Compound  Space group  Functional  Result
γ-Ca3(PO4)2  -  r2SCAN  average Bader volume of Ca 11.6 Å3; average Bader volume of P 2.6 Å3; average Bader volume of O 13.5 Å3
(C2H6OS)(CH2Cl2)  P-1  r2SCAN+rVV10  average Bader volume of C 10.1 Å3; average Bader volume of H 5.9 Å3; average Bader volume of O 16.6 Å3; average Bader volume of S 15.5 Å3; average Bader volume of Cl 30.7 Å3
Gd5O4(TeO3)2Br3  C2/m  r2SCAN  average Bader volume of Gd 15.0 Å3; average Bader volume of Te 18.7 Å3; average Bader volume of Br 35.5 Å3; average Bader volume of O 14.1 Å3
Ni3Zn2Ge  Cmmm  r2SCAN  average Bader volume of Ni 11.7 Å3; average Bader volume of Zn 11.3 Å3; average Bader volume of Ge 13.0 Å3
Pb4(BO3)2(SO4)  P2_1/c  r2SCAN  average Bader volume of Pb 22.7 Å3; average Bader volume of B 1.6 Å3; average Bader volume of S 3.6 Å3; average Bader volume of O 15.3 Å3
SrAg2AsS4  I222  r2SCAN  average Bader volume of Ag 21.0 Å3; average Bader volume of Sr 19.8 Å3; average Bader volume of As 16.4 Å3; average Bader volume of S 26.8 Å3
TaPd9Sn2  P4/mmm  r2SCAN  average Bader volume of Ta 12.8 Å3; average Bader volume of Pd 16.1 Å3; average Bader volume of Sn 15.8 Å3
CsNiPdF6  C2  r2SCAN+U  average Bader volume of Cs 36.7 Å3; average Bader volume of Ni 9.0 Å3; average Bader volume of Pd 12.6 Å3; average Bader volume of F 15.4 Å3
Na3La5Cl18  P-6  r2SCAN+rVV10  average Bader volume of Na 10.0 Å3; average Bader volume of La 19.5 Å3; average Bader volume of Cl 28.0 Å3
FrTlCl2  R-3m  r2SCAN+rVV10  average Bader volume of Fr 43.7 Å3; average Bader volume of Tl 33.6 Å3; average Bader volume of Cl 35.7 Å3
Rb3Cl2F  Immm  r2SCAN+rVV10  average Bader volume of Rb 28.1 Å3; average Bader volume of Cl 37.5 Å3; average Bader volume of F 21.5 Å3
LiPmPtSn  F-43m  r2SCAN  average Bader volume of Li 3.7 Å3; average Bader volume of Pm 19.3 Å3; average Bader volume of Pt 28.2 Å3; average Bader volume of Sn 27.6 Å3
Ti5Pt3O  P6_3/mcm  r2SCAN  average Bader volume of Ti 9.5 Å3; average Bader volume of Pt 24.0 Å3; average Bader volume of O 10.1 Å3
TlGaBr3  P2_1/c  r2SCAN+rVV10  average Bader volume of Tl 31.5 Å3; average Bader volume of Ga 15.7 Å3; average Bader volume of Br 38.5 Å3
K3Pb2NpTe6  C2/m  r2SCAN+rVV10  average Bader volume of K 22.7 Å3; average Bader volume of Pb 27.3 Å3; average Bader volume of Np 22.4 Å3; average Bader volume of Te 49.1 Å3
KNaPdH4  I-4m2  r2SCAN  average Bader volume of K 20.7 Å3; average Bader volume of Na 11.3 Å3; average Bader volume of Pd 28.9 Å3; average Bader volume of H 12.3 Å3